DFT results

trigonal BaGaSn in P3m1, trigonal, 119Sn Mössbauer resonance
functional: r²SCAN
Sn IS vs. CaSnO₃ or SnO₂: 1.94 mm/s
electric quadrupole splitting at the tin nucleus: 0.41 mm/s
EFG V_zz (Sn): -4.90 ×10²¹ V/m²
asymmetry parameter of the electric field gradient at Sn: 0.00